First-principles data

PrOsPO (P4/nmm), 189Os Mössbauer spectrum | r2SCAN | isomer shift against a source of ¹⁸⁹Ir (Os): 0.53 mm/s
IrSbS4 (C2/m) | r²SCAN+rVV10 | volume: 20.9 Å³ per atom